First-principles data

With DFT (r2SCAN), we obtain for Ca<sub>3</sub>Cu<sub>9</sub>Ga<sub>2</sub> (Immm) an average Bader volume of Ca of 14.5 Å³, an average Bader volume of Cu of 17.7 Å³ and an average Bader volume of Ga of 18.5 Å³. With DFT (r2SCAN), we obtain for CaAg<sub>2</sub>Ge (P4/nmm) an average Bader volume of Ca of 14.9 Å³, an average Bader volume of Ag of 23.5 Å³ and an average Bader volume of Ge of 28.7 Å³. Calculations on C<sub>33</sub>H<sub>24</sub>N<sub>4</sub> (P1) with r2SCAN+rVV10 yield an average Bader volume of C of 10.2 Å³, an average Bader volume of H of 6.6 Å³ and an average Bader volume of N of 16.4 Å³. Calculations on Y<sub>4</sub>PdAg (F-43m) with DFT (r2SCAN) yield an average Bader volume of Y of 20.9 Å³, an average Bader volume of Pd of 34.8 Å³ and an average Bader volume of Ag of 33.8 Å³. With DFT (r2SCAN), we obtain for MgCu<sub>4</sub>Si<sub>2</sub> (R-3m) an average Bader volume of Mg of 5.6 Å³, an average Bader volume of Cu of 14.3 Å³ and an average Bader volume of Si of 17.0 Å³. With DFT (r2SCAN), we obtain for Sr<sub>2</sub>CuPuS<sub>5</sub> (Cmc2<sub>1</sub>) an average Bader volume of Sr of 18.6 Å³, an average Bader volume of Cu of 12.8 Å³, an average Bader volume of Pu of 18.5 Å³ and an average Bader volume of S of 28.6 Å³. With DFT (r2SCAN), we obtain for CaMgZn<sub>10</sub> (Pmmm) an average Bader volume of Ca of 13.9 Å³, an average Bader volume of Mg of 7.7 Å³ and an average Bader volume of Zn of 17.6 Å³. Calculations on YCuS<sub>2</sub> (P-42<sub>1</sub>m) with DFT (r2SCAN) yield an average Bader volume of Y of 14.1 Å³, an average Bader volume of Cu of 15.0 Å³ and an average Bader volume of S of 26.5 Å³. Calculations on Rb2ZrSi3O9 (P63/m) with DFT (r2SCAN) yield an average Bader volume of Rb of 26.0 Å³, an average Bader volume of Zr of 10.0 Å³, an average Bader volume of Si of 2.8 Å³ and an average Bader volume of O of 16.8 Å³. Calculations on K<sub>3</sub>Ac<sub>3</sub>PaS<sub>8</sub> (R-3m) with r2SCAN+rVV10 yield an average Bader volume of K of 22.0 Å³, an average Bader volume of Ac of 25.5 Å³, an average Bader volume of Pa of 20.6 Å³ and an average Bader volume of S of 37.3 Å³. With DFT (r2SCAN), we obtain for LiLaF<sub>4</sub> (I4<sub>1</sub>/a) an average Bader volume of Li of 3.1 Å³, an average Bader volume of La of 17.5 Å³ and an average Bader volume of F of 15.4 Å³. Calculations on Ti<sub>2</sub>Se<sub>3</sub> (P2<sub>1</sub>/m) with DFT (r2SCAN) yield an average Bader volume of Ti of 10.3 Å³ and an average Bader volume of Se of 27.8 Å³. With r2SCAN+rVV10, we obtain for CaGeSe<sub>2</sub> (Pm) an average Bader volume of Ca of 13.7 Å³, an average Bader volume of Ge of 20.2 Å³ and an average Bader volume of Se of 33.1 Å³. Calculations on MgTa<sub>2</sub>N<sub>4</sub> (Cmcm) with DFT (r2SCAN) yield an average Bader volume of Mg of 5.1 Å³, an average Bader volume of Ta of 9.7 Å³ and an average Bader volume of N of 13.3 Å³. With DFT (r2SCAN), we obtain for Sr<sub>2</sub>NiH<sub>6</sub> (Cmce) an average Bader volume of Sr of 17.8 Å³, an average Bader volume of Ni of 13.6 Å³ and an average Bader volume of H of 8.6 Å³. With r2SCAN+U, we obtain for K<sub>3</sub>Cu<sub>2</sub>CrCl<sub>9</sub> (C2/m) an average Bader volume of K of 21.8 Å³, an average Bader volume of Cu of 12.2 Å³, an average Bader volume of Cr of 9.2 Å³ and an average Bader volume of Cl of 28.9 Å³. Calculations on Ni<sub>8</sub>Rh (I4/mmm) with DFT (r2SCAN) yield an average Bader volume of Ni of 10.6 Å³ and an average Bader volume of Rh of 14.1 Å³. Calculations on Zn<sub>2</sub>TiF<sub>8</sub> (C2/m) with DFT (r2SCAN) yield an average Bader volume of Zn of 8.8 Å³, an average Bader volume of Ti of 6.5 Å³ and an average Bader volume of F of 13.2 Å³. With r2SCAN+rVV10, we obtain for ScSI (Pmmn) an average Bader volume of Sc of 10.4 Å³, an average Bader volume of S of 29.3 Å³ and an average Bader volume of I of 48.7 Å³. Calculations on MnGaCr<sub>2</sub>Te<sub>6</sub> (R3) with r2SCAN+rVV10 yield an average Bader volume of Mn of 12.9 Å³, an average Bader volume of Ga of 15.4 Å³, an average Bader volume of Cr of 12.6 Å³ and an average Bader volume of Te of 34.4 Å³. Calculations on ordered ScHf<sub>0.5</sub>Zr<sub>0.5</sub> (R3m) with DFT (r2SCAN) yield an average Bader volume of Sc of 15.2 Å³, an average Bader volume of Hf of 32.3 Å³ and an average Bader volume of Zr of 31.7 Å³. With DFT (r2SCAN), we obtain for Y<sub>2</sub>Co<sub>3</sub>Ru<sub>3</sub>B<sub>4</sub> (P2/m) an average Bader volume of Y of 13.5 Å³, an average Bader volume of Co of 11.7 Å³, an average Bader volume of Ru of 16.0 Å³ and an average Bader volume of B of 8.5 Å³. Calculations on KTl<sub>2</sub>Pb<sub>2</sub>Br<sub>7</sub> (Imm2) with r2SCAN+rVV10 yield an average Bader volume of K of 22.8 Å³, an average Bader volume of Tl of 32.8 Å³, an average Bader volume of Pb of 27.0 Å³ and an average Bader volume of Br of 40.6 Å³. With r2SCAN+rVV10, we obtain for C<sub>6</sub>H<sub>9</sub>N<sub>3</sub>O<sub>5</sub>S (Cc) an average Bader volume of C of 11.3 Å³, an average Bader volume of H of 4.1 Å³, an average Bader volume of O of 17.0 Å³, an average Bader volume of N of 11.8 Å³ and an average Bader volume of S of 5.5 Å³. With DFT (r2SCAN), we obtain for Cu3Se2Cl (Cc) an average Bader volume of Cu of 14.4 Å³, an average Bader volume of Se of 26.7 Å³ and an average Bader volume of Cl of 24.4 Å³. Calculations on Sc<sub>2</sub>Rh<sub>5</sub>SnSi<sub>2</sub> (P4/mbm) with DFT (r2SCAN) yield an average Bader volume of Sc of 10.5 Å³, an average Bader volume of Rh of 19.2 Å³, an average Bader volume of Sn of 17.5 Å³ and an average Bader volume of Si of 10.7 Å³. With r2SCAN+rVV10, we obtain for Cs<sub>2</sub>KScSb<sub>2</sub> (Ibam) an average Bader volume of Cs of 44.7 Å³, an average Bader volume of K of 22.9 Å³, an average Bader volume of Sc of 14.4 Å³ and an average Bader volume of Sb of 61.9 Å³. Calculations on Sc<sub>8</sub>MgIr<sub>2</sub> (C2/m) with DFT (r2SCAN) yield an average Bader volume of Sc of 15.4 Å³, an average Bader volume of Mg of 39.4 Å³ and an average Bader volume of Ir of 40.2 Å³. With r2SCAN+rVV10, we obtain for 3R-MoSeS (R3m) an average Bader volume of Mo of 13.1 Å³, an average Bader volume of Se of 23.1 Å³ and an average Bader volume of S of 21.4 Å³. With DFT (r2SCAN), we obtain for Na3Tl3CoO8 (R-3m) an average Bader volume of Na of 8.2 Å³, an average Bader volume of Tl of 16.7 Å³, an average Bader volume of Co of 6.9 Å³ and an average Bader volume of O of 14.5 Å³. Calculations on Ca<sub>2</sub>Rh<sub>5</sub>GeSi<sub>2</sub> (P4/mbm) with DFT (r2SCAN) yield an average Bader volume of Ca of 11.8 Å³, an average Bader volume of Rh of 19.3 Å³, an average Bader volume of Ge of 16.4 Å³ and an average Bader volume of Si of 10.8 Å³. With r2SCAN+rVV10, we obtain for YNb6Cl18 (R-3) an average Bader volume of Y of 14.0 Å³, an average Bader volume of Nb of 13.6 Å³ and an average Bader volume of Cl of 27.5 Å³.